Computed values

MACE-MPA-0 (machine-learned potential) run on Ru2IrNi (P3m1) finished: shear modulus (Hill average) = 148.0 GPa, Young's modulus (Hill average) = 379.2 GPa, elastic constant C11 = 560.7 GPa, elastic constant C12 = 208.9 GPa, elastic constant C13 = 167.2 GPa, elastic constant C33 = 425.6 GPa
r2SCAN+rVV10 run on WSe2 (C2/m) finished: density = 8.86 g/cm³, energy above competing phases = 96 meV/atom, cohesive energy = 5.12 eV/atom, states at Fermi level = 0.14 per eV per atom; vs expt.: WSe2 (P63/mmc): cohesive energy 5.13 eV per atom (heats of formation); WSe2 (hexagonal, P63/mmc): density 9 g/cm³
r2SCAN+rVV10 run on orthorhombic F2GaH2N (Imm2) finished: net magnetic moment = 0.00 μB/atom
DFT-r2SCAN run on rhombohedral RaS2Y (R-3m) finished: density = 5.81 g/cm³, energy above competing phases = 54 meV/atom, cohesive energy = 5.09 eV/atom, states at Fermi level = 0.40 per eV per atom